Within r2SCAN, PtZnGa2 intermetallic [Cmcm] is found to have an absorption cross section per unit volume of a small sphere in water from 400 to 700 nm of 13 μm²/μm³ and an absorption cross section per unit volume of a small sphere in water from 700 to 1350 nm of 4.5 μm²/μm³.
NiPdAu [P4/nmm] was studied in r2SCAN, where its absorption cross section per unit volume of a small sphere in water from 400 to 700 nm equals 18 μm²/μm³ and its absorption cross section per unit volume of a small sphere in water from 700 to 1350 nm equals 3.6 μm²/μm³.
Within r2SCAN, CeCuGa3 [I4mm] is found to have an absorption cross section per unit volume of a small sphere in water from 400 to 700 nm of 13 μm²/μm³ and an absorption cross section per unit volume of a small sphere in water from 700 to 1350 nm of 4.9 μm²/μm³.
YZn6Ga2 intermetallic [P4/mmm] was studied in r2SCAN, where its absorption cross section per unit volume of a small sphere in water from 400 to 700 nm equals 11 μm²/μm³ and its absorption cross section per unit volume of a small sphere in water from 700 to 1350 nm equals 3.0 μm²/μm³.
Within r2SCAN, Ba2CuZn6Ga intermetallic [R-3m] is found to have an absorption cross section per unit volume of a small sphere in water from 400 to 700 nm of 17 μm²/μm³ and an absorption cross section per unit volume of a small sphere in water from 700 to 1350 nm of 4.8 μm²/μm³.
Within r2SCAN, Ba2CuIO6 [I4/mmm] is found to have an absorption cross section per unit volume of a small sphere in water from 400 to 700 nm of 16 μm²/μm³ and an absorption cross section per unit volume of a small sphere in water from 700 to 1350 nm of 7.6 μm²/μm³.
Sc3PtCu2In3 intermetallic [P-62m] was studied in r2SCAN, where its absorption cross section per unit volume of a small sphere in water from 400 to 700 nm equals 18 μm²/μm³ and its absorption cross section per unit volume of a small sphere in water from 700 to 1350 nm equals 5.3 μm²/μm³.
the iron silicide Fe2Si [Cmcm] was studied in r2SCAN, where its absorption cross section per unit volume of a small sphere in water from 400 to 700 nm equals 17 μm²/μm³ and its absorption cross section per unit volume of a small sphere in water from 700 to 1350 nm equals 6.3 μm²/μm³.
Within r2SCAN, Mg3Ni2PtIn3 intermetallic [P-62m] is found to have an absorption cross section per unit volume of a small sphere in water from 400 to 700 nm of 13 μm²/μm³ and an absorption cross section per unit volume of a small sphere in water from 700 to 1350 nm of 5.0 μm²/μm³.
Within r2SCAN, the barium magnesium iridium silicide BaMgIrSi [P4/nmm] is found to have an absorption cross section per unit volume of a small sphere in water from 400 to 700 nm of 26 μm²/μm³ and an absorption cross section per unit volume of a small sphere in water from 700 to 1350 nm of 8.2 μm²/μm³.
Within r2SCAN, Sr2Au intermetallic [Cmc21] is found to have an absorption cross section per unit volume of a small sphere in water from 400 to 700 nm of 58 μm²/μm³ and an absorption cross section per unit volume of a small sphere in water from 700 to 1350 nm of 5.9 μm²/μm³.
Within r2SCAN, CaPt2Au10 intermetallic [Fmmm] is found to have an absorption cross section per unit volume of a small sphere in water from 400 to 700 nm of 20 μm²/μm³ and an absorption cross section per unit volume of a small sphere in water from 700 to 1350 nm of 4.9 μm²/μm³.
Within r2SCAN, La3Ga2Ge4 [C2/m] is found to have an absorption cross section per unit volume of a small sphere in water from 400 to 700 nm of 14 μm²/μm³ and an absorption cross section per unit volume of a small sphere in water from 700 to 1350 nm of 5.5 μm²/μm³.
Within r2SCAN, BaZn3 intermetallic [Pmmn] is found to have an absorption cross section per unit volume of a small sphere in water from 400 to 700 nm of 21 μm²/μm³ and an absorption cross section per unit volume of a small sphere in water from 700 to 1350 nm of 4.6 μm²/μm³.
the strontium nickel copper arsenide Sr2NiCu3As4 [P-4m2] was studied in r2SCAN, where its absorption cross section per unit volume of a small sphere in water from 400 to 700 nm equals 22 μm²/μm³ and its absorption cross section per unit volume of a small sphere in water from 700 to 1350 nm equals 8.6 μm²/μm³.
Within r2SCAN, ScRuPtIn intermetallic [F-43m] is found to have an absorption cross section per unit volume of a small sphere in water from 400 to 700 nm of 13 μm²/μm³ and an absorption cross section per unit volume of a small sphere in water from 700 to 1350 nm of 5.3 μm²/μm³.